First-principles data

When Pd3AuSn6 (space group R-3m) is calculated with DFT (PBEsol), the unit cell volume (hexagonal axes, 30 atoms) is 654.5 Å³.
We ran DFT (r2SCAN) on tetragonal beta-Bi2O3 and found that its unit cell volume is 347.4 Å³ and its number of formula units Z is 4.
When rhombohedral YNi4GaAl2 (space group #166) is calculated with MACE-MPA-0 (machine-learned potential), the unit cell volume (hexagonal axes, Z = 3) is 352.5 Å³ and the volume per atom is 14.69 Å³.
When YF3 (space group P-3m1) is calculated with DFT (r2SCAN), the unit cell volume is 58.32 Å³ and the number of atoms in the cell is 4.
When tetragonal BaAgSb2 (space group #139) is calculated with DFT (r2SCAN), the unit cell volume is 498.1 Å³, the number of atoms in the cell is 16 and the volume per atom is 31.13 Å³.
We ran DFT (PBEsol) on hexagonal BaAgAs (space group #194) and found that its unit cell volume (Z = 2) is 161.5 Å³.
When trigonal Zr3SSe5 (space group #156) is calculated with rVV10, the unit cell volume is 230.1 Å³, the number of formula units Z is 1 and the volume per atom is 25.57 Å³.
When Sc5Sn3Se (space group P63/mcm) is calculated with DFT (r2SCAN), the unit cell volume is 403.0 Å³, the number of formula units Z is 2 and the volume per atom is 22.39 Å³.
We ran DFT (r2SCAN) on NiB (space group P213) and found that its unit cell volume is 63.68 Å³, its number of formula units Z is 4 and its volume per atom is 7.960 Å³.
When RuGaAl (space group I4mm) is calculated with r²SCAN+rVV10, the unit cell volume (6 atoms) is 82.02 Å³.
We ran DFT (r2SCAN) on cubic AuAl (space group #198) and found that its unit cell volume is 132.3 Å³ and its number of atoms in the cell is 8.
When trigonal Ge2As2Te5 (space group #164) is calculated with DFT-LDA, the unit cell volume (9 atoms) is 237.6 Å³.